Tm2CuB4O10 (P21/c) was studied in DFT (r2SCAN), where its formation energy per atom equals -2.9 eV atom⁻¹. Within DFT (r2SCAN), HfTi₂Zn (P4/mmm, tetragonal) is found to have a CIE 1976 lightness of 80, a CIE a* of 0.00, a CIELAB yellow-blue coordinate b* of 6 and a CIELAB chroma of 6. RbNaMgBr4 (P21/m) was studied in r2SCAN+rVV10, where its mean net atomic charge of Rb from Bader analysis equals 0.86 e, its mean net atomic charge of Na from Bader analysis equals 0.89 e, its mean net atomic charge of Mg from Bader analysis equals 1.68 e and its mean net atomic charge of Br from Bader analysis equals -0.86 e. Cu₂Ti₃O₈ (C2/m, monoclinic) was studied in DFT (r2SCAN), where its C11 equals 175 GPa, its C12 equals 69.4 GPa, its C13 equals 85.0 GPa, its C22 equals 384 GPa, its C23 equals 122 GPa and its C33 equals 278 GPa. Within r2SCAN+rVV10, Tl₂MnSb₂S₆ (C2/m, monoclinic) is found to have a N_6s(EF) of Tl in states/(eV·Tl atom) of 0.040, a N_6p(EF) of Tl in states/(eV·Tl atom) of 0.12, a N_3d(EF) of Mn in states/(eV·Mn atom) of 0.49, a N_5s(EF) of Sb in states/(eV·Sb atom) of 0.33, a N_5p(EF) of Sb in states/(eV·Sb atom) of 0.027 and a N_3p(EF) of S in states/(eV·S atom) of 0.46. Within DFT-LDA, LiZrSe₂ (P3̄m1, trigonal) (remark: without LO-TO splitting) is found to have a highest optical phonon frequency at Γ of 343 cm-1. Within DFT (r2SCAN), Bi₃SbTe₆ (R3m, rhombohedral) is found to have a G-modulus of 14 GPa and an elastic modulus (E) of 34 GPa. CsAu₃Ga₄ (P4/mmm, tetragonal) was studied in r2SCAN+rVV10, from the Fermi surface, where its mean intraband plasma frequency equals 5.22 eV. Within HSE06 with spin–orbit coupling, hole-type charge carriers in LaAgO₂ (R3̄m, rhombohedral) is found to have a S at carrier concentration 1e+18 cm⁻³ and T = 300 K of 776 μV K⁻¹, a S at carrier concentration 1e+20 cm⁻³ and T = 300 K of 379 μV K⁻¹ and a S at carrier concentration 1e+21 cm⁻³ and T = 300 K of 183 μV K⁻¹. Sc5ZrRh6 (Cmmm) was studied in DFT (r2SCAN), where its C11 equals 218 GPa, its C12 equals 105 GPa, its C13 equals 133 GPa, its C22 equals 217 GPa, its C23 equals 134 GPa and its C33 equals 200 GPa. C₈H₉NO₅S (P1̄, triclinic) was studied in r2SCAN+rVV10, where its per-atom electron population of the occupied N(2p) states equals 3.6, its centre of gravity of the occupied N 2p states with respect to the top of the valence band equals -4.75 eV, its per-atom electron population of the occupied S(3p) states equals 3.8 and its centre of gravity of the occupied S 3p states with respect to the top of the valence band equals -2.55 eV. Na₂MnGe₂Se₆ (I4/mcm, tetragonal) was studied in DFT-LDA (remark: in its own antiferromagnetic order), where its magnetic moment equals 0.0 Bohr magnetons per atom. Within DFT (r2SCAN), Sc₂MgCrC (P4/mmm, tetragonal) is found to have a reflectivity (450 nm) of 48 %, a reflectivity (550 nm) of 49 %, a reflectivity (633 nm) of 48 % and a reflectivity (650 nm) of 48 %. As measured, unstrained BP (F-43m) has a refractive index of 3.3 (at 496 nm, 298 K, Brewster angle). zinc blende boron phosphide (under uniaxial strain of -1.6% in the [001] direction) was studied in HSE06+BSE, where its index of refraction n at a wavelength of 589 nm accounting for electron-hole attraction equals 3.221. Within DFT (r2SCAN), K₃ErSi₂O₇ (P6₃/mcm, hexagonal) is found to have an E(VB) − E(VB−1) of 0.00 eV. Within DFT (r2SCAN), CuGa2AsSe2 (Cmc21) is found to have a maximum longitudinal piezoelectric coefficient e33* of 0.58 C/m2, a maximum longitudinal piezoelectric strain coefficient of 4.8 pC/N, a maximum shear piezoelectric charge constant of 7.9 pC/N, an unsigned hydrostatic piezo coefficient dh of 3.3 pC/N, an effective g33 along the optimum direction of 30.2 mV m/N and a highest thickness coupling coefficient k_t² of 1.6 %.